monoclinic Cd1 Pb4 Se3 Te2 [Cm] | r2SCAN | cell volume V (Z = 2) 619.3 Å³ | volume per atom 30.97 Å³
trigonal As1 P3 [P3̄m1] | r2SCAN+D3(BJ) | unit-cell volume 177.7 Å³ | number of atoms in the cell 8 | volume per atom 22.21 Å³
triclinic C₄H₁₂I₄N₂ [P1̄] | r2SCAN+D3(BJ) | cell volume (Z = 1) 316.2 Å³ | volume per atom 14.37 Å³
In3AlP2 [Ibam] | r2SCAN | conventional cell volume 571.5 Å³ | number of formula units Z 4